Calculated properties

Compound  Space group  Theory  Result
orthorhombic hafnium titanium tantalum silicide (HfTi2TaSi4)  Pmmm  DFT-PBEsol  unit cell volume (Z = 1) 122.1 Å³
Ti3PtN  P4/mbm  r2SCAN+rVV10  unit-cell volume 134.9 Å³; number of atoms in the cell 10